Simulation summary

Calculations on MgSnF6 (space group R-3) with PBE yield a cell volume (hexagonal axes) of 359.0 Å³ and a number of atoms in the cell of 24.

Calculations on La2CoSn (space group R3m) with HSE06 yield a volume of the unit cell (hexagonal axes) of 325.9 Å³, a number of atoms in the cell of 12 and a volume per atom of 27.16 Å³.

Calculations on Li2CaLa3Co3Cu3 (space group C2) with r2SCAN yield a cell volume V (Z = 2) of 487.6 Å³.

With r2SCAN+rVV10, we obtain for Sr3SbN (space group P63/mmc) a unit-cell volume of 558.2 Å³ and a number of formula units Z of 4.

Calculations on ordered CuIn0.5Al0.5O2 (space group P2/m) with PW91 yield a cell volume V (8 atoms) of 97.92 Å³ and a volume per atom of 12.24 Å³.

With r2SCAN+rVV10, we obtain for Nb4C3 (space group R-3m) a conventional cell volume (hexagonal axes, 21 atoms) of 261.0 Å³.

With r2SCAN+rVV10, we obtain for Tl2GeTe3 (space group Pnma) a unit cell volume of 1552 Å³ and a number of formula units Z of 8.

With r2SCAN, we obtain for NaAg(CN)2 (space group C2/m) a conventional cell volume (Z = 2) of 205.8 Å³.

Calculations on Gd2RhPd3Sn2 (space group P-4m2) with PBE yield a unit cell volume (Z = 1) of 157.8 Å³.

Calculations on TaW2CN2 (space group P3m1) with r2SCAN yield a unit-cell volume of 63.32 Å³ and a number of atoms in the cell of 6.

With r2SCAN, we obtain for Ni2SiAs (space group Pbca) a cell volume V of 420.8 Å³ and a number of formula units Z of 8.

With PBEsol, we obtain for Nb3Sn2C2 (space group R-3m) a unit-cell volume (hexagonal axes, Z = 3) of 321.1 Å³.